zircon-type yttrium chromate(V) by r²SCAN → magnetisation 0.15 T, spin polarisation at Fermi level 100 %
PuBaCl4 [#15] by r2SCAN+U → other spins edge below the valence band top 3.90 eV, other spins edge above the conduction band bottom 0.80 eV
Sn4Bi2SiO13 [#15] by r2SCAN+rVV10 → net moment 0.0 μB per atom
BaNb7O9 [P4/mmm], dilute Ir solute by r²SCAN (remark: it replaces O) → heat of solution at saturation 4.77 eV, change of volume 9.9 Å³ per solute atom
RhEuSr3O6 [#167] by r²SCAN → mean phonon frequency (Sr) 142 cm-1, mean phonon frequency (Eu) 148 cm-1, mean phonon frequency (Rh) 247 cm-1, mean phonon frequency (O) 373 cm-1
cubic KCl(100)/rhombohedral Ca2AsI(0001), lattice match 2 by r2SCAN+rVV10 → work of separation 0.115 J/m², shortest distance across 3.43 Å, interface dipole -0.0540 eV
ScIrSi [Pnma], holes by r2SCAN + SOC (remark: The undoped crystal's own electrons and holes change the coefficient by 10 μV/K or more up to 10²¹ per cm³ at 300 K, up to 10²¹ at 600 K and up to 10²¹ at 900 K, and the second set's often at heavier doping and lower temperature too. Those values, of which some even have their sign reversed, hang on the overlap, and on giving electrons and holes the same relaxation time. HSE06 gives these bands no gap) → Seebeck coefficient at 900 K (doping 1e+18 per cm³) -11 μV/K, Seebeck coefficient at 900 K (doping 1e+19 per cm³) -11 μV/K, Seebeck coefficient at 900 K (doping 1e+20 per cm³) -10 μV/K, Seebeck coefficient at 900 K (doping 1e+21 per cm³) 0 μV/K
chalcopyrite copper gallium telluride, copper self-interstitial (Cu_i) by r2SCAN+rVV10 with HSE06 band edges → zero phonon line (hole capture at charge 0) 1.22 eV, relaxation energy (hole capture at charge 0) 0.28 eV, mean phonon energy (hole capture at charge 0) 14 meV, lower bound on the Huang Rhys factor (hole capture at charge 0) 20.0, classical barrier to nonradiative capture (hole capture at charge 0) 0.79 eV, emission peak if radiative (hole capture at charge 0) 0.94 eV
tetragonal spinel copper manganite by r2SCAN+U → unscreened plasma energy of free electrons 1.56 eV, least unscreened plasma energy over polarisations 1.19 eV, lowest plasmon 2.38 eV, width of clear window above plasmon 0.70 eV, plasmonic quality −ε1/ε2 at 633 nm 0.26, sunlight absorbed by an opaque piece 66 %
ordered Mg0.5Cd0.5S [#8], hole carriers by HSE06 + SOC → highest power factor over relaxation time (300 K) 15 ×10¹⁰ W/(m K² s), highest power factor over relaxation time (600 K) 38 ×10¹⁰ W/(m K² s), highest power factor over relaxation time (900 K) 59 ×10¹⁰ W/(m K² s)
Zr2TeS3 [C2/m] by r2SCAN + SOC (remark: The undoped crystal's own electrons and holes change the coefficient by 10 μV/K or more up to 10¹⁹ per cm³ at 300 K, up to 10²⁰ at 600 K and up to 10²⁰ at 900 K, and the second set's often at heavier doping and lower temperature too. Those values hang on the gap, and on giving electrons and holes the same relaxation time. r2SCAN usually makes a gap too narrow. HSE06 gives these bands a gap of 0.39 eV) → undoped Seebeck coefficient (300 K) 130 μV/K, undoped Seebeck coefficient (600 K) 84 μV/K, undoped Seebeck coefficient (900 K) 60 μV/K
ZrCu2Sb2O4Se2 [#139] by r²SCAN → mean Bader basin volume (Cu) 12.4 Å³, mean Bader basin volume (Zr) 10.2 Å³, mean Bader basin volume (Sb) 16.8 Å³, mean Bader basin volume (O) 11.9 Å³, mean Bader basin volume (Se) 23.1 Å³
CaNi4Al8 [I4/mmm] by r²SCAN → field gradient Vzz (Ca) 0.74 ×10²¹ V/m², field gradient's asymmetry (Ca) 0.00, quadrupole coupling size (Ca) 0.731 MHz, highest NQR line (Ca) 0.157 MHz, field gradient Vzz (Ni) -2.65 ×10²¹ V/m², field gradient's asymmetry (Ni) 0.47
Ba2Nb2O7 [C2/m] by HSE → calculated least direct gap 5.83 eV
Al7PdCa2 [#115] by r²SCAN → energy of formation -0.4 eV per atom
CeBa2GeO6 [#225] by r²SCAN → nearest neighbours (Ge–O) 1.92 Å, nearest neighbours (Ce–O) 2.23 Å, nearest neighbours (Ba–O) 2.94 Å
AgVZr2 [#123] by r²SCAN → interband ε2 (3 eV) 18, interband ε2 (5 eV) 7.9
Ga2ZnMgSr [#119], pressurized to 1 GPa by GGA-PBEsol → lowest optical phonon at the zone centre (negative if imaginary) 93.14 cm⁻¹
Pd7MgSb2 [#139] by r²SCAN → unscreened plasma energy of free electrons 4.90 eV, least unscreened plasma energy over polarisations 4.63 eV, plasmonic quality −ε1/ε2 at 633 nm 0.44, sunlight absorbed by an opaque piece 36 %, daylight through a 10 nm film 26 %, width of hyperbolic range 0.00 eV
Co3GdSi2 [#74] by r²SCAN → energy of formation -0.6 eV per atom
SnAlAg2S4 [#82] by r²SCAN → site moments (Sn) 0.14 μB, site moments (S) 0.12 μB
Sr2LiNH2 [#62] by r²SCAN → rms displacement at 298 K (N, a) 0.105 Å, rms displacement at 298 K (N, b) 0.092 Å, rms displacement at 298 K (N, c) 0.114 Å, rms displacement at 298 K (H, a) 0.204 Å, rms displacement at 298 K (H, b) 0.172 Å, rms displacement at 298 K (H, c) 0.186 Å
ZrHgTe2 [R-3m] by PET-OMAD-S (machine-learned potential) (remark: without LO-TO splitting) → top optical phonon 235 cm⁻¹
RbMgMoF6 [Imma] by r2SCAN+U → net moment 0.3 μB per atom
AlAuLa [#187] by r²SCAN → colour CIELAB (L*) 75, colour CIELAB (a*) -4, colour CIELAB (b*) 1, colour CIELAB (C*) 4
HSbS2 [#12], +2.4% (010) biaxial strain, out-of-plane dimension fixed by mBJ → calculated band gap 1.9 eV
Sn3Ca2O8 [#12], under uniaxial strain of +1% in the [010] direction by GGA-PBEsol → energy relative to the unstrained cell 0.719 meV/atom, uniaxial stress, positive in tension 1.661 GPa
Zn2GeF8 [C2/m] by r²SCAN → energy above hull 64 meV/atom, cohesive energy 3.83 eV/atom, density 4.72 g/cm³
amorphous 69Al2O3·31Y2O3 by r2SCAN+rVV10 (remark: a learned potential made the glass) → mean Born charge (Al) 2.71 e, mean Born charge (O) -1.99 e, mean Born charge (Y) 3.62 e
zincblende magnesium selenide by HSE06+D3 → volume 25 Å³ per atom
BiNa2SbSe4 [#74] by r2SCAN+rVV10 → bulk modulus 43 GPa
IrOsTa [#63] by r²SCAN → bulk modulus 329 GPa